hexagonal Mo1 N2 Nb1 (space group P-6m2, hexagonal)
functional: PET-MAD-S 1.6 (machine-learned potential)
unit cell volume (Z = 1): 41.47 Å³

Mn2CoPd9 (space group P4/mmm)
functional: SevenNet-0 (machine-learned potential)
unit cell volume: 180.4 Å³
number of atoms in the cell: 12

trigonal Mg2 Sc1 (space group P-3m1, trigonal)
functional: r2SCAN
unit cell volume: 141.8 Å³
number of formula units Z: 2

orthorhombic Hg1 S1 Te4 (space group Pmmn, orthorhombic)
functional: r2SCAN
unit cell volume (12 atoms): 396.5 Å³

SbBr3 (space group R-3)
functional: r2SCAN+rVV10
unit cell volume (hexagonal axes, Z = 6): 849.4 Å³

InAl2GaAs2Bi2 (space group Cm)
functional: SCAN+rVV10
unit cell volume: 449.2 Å³
number of formula units Z: 2

W2Mo2GeSi7 (space group P4mm)
functional: LDA
unit cell volume: 160.6 Å³
number of atoms in the cell: 12
volume per atom: 13.38 Å³

orthorhombic Cs3 Nb1 O2 S2 (space group Imm2, orthorhombic)
functional: r2SCAN
unit cell volume (16 atoms): 563.7 Å³

Nb2WPd (space group Cmmm)
functional: r2SCAN
unit cell volume (Z = 2): 131.8 Å³

rhombohedral ordered CaS0.5Se0.5 (space group R-3m, rhombohedral)
functional: PBEsol
unit cell volume (hexagonal axes): 285.0 Å³
number of atoms in the cell: 12

YCrF6 (space group Fm-3m)
functional: r2SCAN+U
unit cell volume (Z = 4): 542.1 Å³

LaCdZnAl2 (space group I-4m2)
functional: r2SCAN
unit cell volume (Z = 2): 216.2 Å³